Calculated properties

- wurtzite AlP: GFN1-xTB (tight binding) unit cell volume 86.02 Å³, number of formula units Z 2, volume per atom 21.50 Å³
- ordered In0.5Al0.5N (P3m1): revTPSS unit cell volume (4 atoms) 52.29 Å³, volume per atom 13.07 Å³
- IrAgNi2Al4 (I4mm): r²SCAN-L unit cell volume (16 atoms) 215.0 Å³
- B20 RhSn: LDA unit cell volume (Z = 4) 132.2 Å³, volume per atom 16.53 Å³
- Br1 Li10 N3 (P-6m2): r²SCAN unit cell volume 180.7 Å³, number of formula units Z 1, volume per atom 12.91 Å³
- Br2 H1 I1 Rb4 (P2/m): optB88-vdW unit cell volume (8 atoms) 326.2 Å³
- Ga1 Ni1 Ta1 (Cmcm): r²SCAN unit cell volume 169.9 Å³, number of formula units Z 4
- LiZnN (F-43m): GGA-PBEsol unit cell volume (12 atoms) 114.7 Å³
- NiGeO3 (Pmma): r²SCAN+U unit cell volume 110.5 Å³, number of formula units Z 2
- Ag2 In4 Se7 (C2): r²SCAN unit cell volume (26 atoms) 744.4 Å³
- ordered Cd0.8Zn0.2S (Cmc21): r²SCAN+rVV10 unit cell volume 950.4 Å³, number of atoms in the cell 40
- ordered Sn0.75Si0.25O2 (P-4m2): rigid-ion Morse (force field) unit cell volume (12 atoms) 306.7 Å³
- CrGe2 (Pnma): GGA-PBEsol unit cell volume 167.7 Å³, number of atoms in the cell 12
- In2 Ir3 Mg1 Ru3 Sn3 (Imm2): HSE unit cell volume (Z = 2) 385.2 Å³, volume per atom 16.05 Å³
- Bi1 In1 (P4/nmm): GGA-PBE unit cell volume 125.1 Å³, number of atoms in the cell 4
- C2 N1 Nb6 (P-3m1): r²SCAN unit cell volume (27 atoms) 373.9 Å³